First-principles data

Formula  Space group  Method  Formation energy relative to the convex hull [meV/atom]  Energy of cohesion [eV/atom]  DOS at E_F [per eV per atom]  Bare Sommerfeld coefficient [mJ/(mol K²)]  ρ_calc [g/cm³]
VPd5Cu4  Pmma  DFT (r2SCAN)  23  4.23  0.45  10.7  10.3
NbMoRh6  P-6m2  DFT (r2SCAN)  1  6.01  0.62  11.60  11.77